compound & symmetry & functional & remark & result \\
\hline
ScZrInB3 (scandium zirconium indium boride) & P-3m1, No. 164 & DFT (r2SCAN) & - & total spin moment per formula unit 0.00 μB \\
MnPtSb & F-43m & DFT (r2SCAN) & - & magnetic moment per formula unit 4.15 μB \\
LuFeSi (lutetium iron silicide) & Cmcm, No. 63 & mBEEF & another spin order may be lower & magnetic moment 1.26 μB per formula unit \\
Rb2Cr4O9 & P42/m & DFT (r2SCAN) & another spin order may be lower & magnetic moment 8.00 μB per formula unit \\
Hg2ZnTe3 (mercury zinc telluride) & Imm2, No. 44 & r²SCAN+rVV10 & - & magnetic moment 0.00 μB/formula unit \\
Sr2Mg2Sb3 (strontium magnesium antimonide) & C2/m, No. 12 & r²SCAN+rVV10 & - & net moment 0.00 μB/formula unit \\
Ni2FeSbO6 & R-3, No. 148 & r²SCAN+U & - & net magnetic moment 0.00 μB/formula unit \\
SrCu2F6 (strontium copper fluoride) & P-31m, No. 162 & AK13 & another spin order may be lower & net moment 2.00 μB/formula unit \\
intermetallic Sc3Mg5 & Cmmm, No. 65 & DFT (r2SCAN) & - & net magnetic moment 0.13 μB/formula unit \\
CaIr2O4 (calcium iridium oxide) & R-3m, No. 166 & r²SCAN+rVV10 & - & total magnetic moment per formula unit 0.00 μB \\
Mn2Rh4SnGe (manganese rhodium tin germanide) & P4/nmm, No. 129 & DFT (r2SCAN) & - & total spin moment 10.03 μB/formula unit \\
CaPtAs (calcium platinum arsenide) & P-6m2, No. 187 & DFT (r2SCAN) & - & magnetic moment 0.00 μB per formula unit \\